Calculated properties

Q: What does DFT (r2SCAN) give for the magnesium platinum zinc silicide Mg2Pt4ZnSi3 (P-4m2)?
A: The N(E_F) is 0.33 per eV per atom.

Task: estimate the DFT (r2SCAN) result for YVGe (P4/nmm).
Answer: N(E_F) 0.39 per eV per atom

Task: estimate the DFT (r2SCAN) result for the yttrium zirconium nitride Y3ZrN4 (Cmmm).
Answer: N(E_F) 0.15 per eV per atom

Task: estimate the DFT (r2SCAN) result for intermetallic VMo5 (Cmmm).
Answer: N(E_F) 0.48 per eV per atom

Q: What does DFT (r2SCAN) give for the vanadium osmium silicide V2Os3Si2 (R3m)?
A: The N(E_F) is 0.046 per eV per atom.

Q: What does DFT (r2SCAN) give for intermetallic MgPdZn6 (C2/m)?
A: The N(E_F) is 0.24 per eV per atom.

Task: estimate the DFT (r2SCAN) result for intermetallic Nb2Au (Fmmm).
Answer: N(E_F) 0.65 per eV per atom

Task: estimate the DFT (r2SCAN) result for intermetallic YPt3 (P6_3/mmc).
Answer: N(E_F) 0.83 per eV per atom

Q: What does DFT (r2SCAN) give for intermetallic NiCu5Zn2 (Pbam)?
A: The N(E_F) is 0.37 per eV per atom.

Task: estimate the DFT (r2SCAN) result for Y6GaP2Se3 (C2/m).
Answer: N(E_F) 0.27 per eV per atom

Task: estimate the r2SCAN+rVV10 result for the europium indium phosphide EuIn2P2 (P6_3/mmc).
Answer: N(E_F) 0.034 per eV per atom

Q: What does DFT (r2SCAN) give for intermetallic Ni14IrGa (Amm2)?
A: The N(E_F) is 1.14 per eV per atom.